Computed values

VBaTlSe4 in P21/m, No. 11 by r2SCAN+rVV10 => hull distance 0.0 meV per atom, atomisation energy per atom 4.09 eV atom⁻¹, density ρ 5.60 g/cm3, DFT+SOC formation energy -1.168 eV atom⁻¹
TiGaSbO6 in P42nm, No. 102 by r²SCAN (remark: signs depend on the cell's orientation) => Pockels tensor component r33 -1.87 pm/V, Pockels tensor component r51 0.30 pm/V, Pockels tensor component r13 0.06 pm/V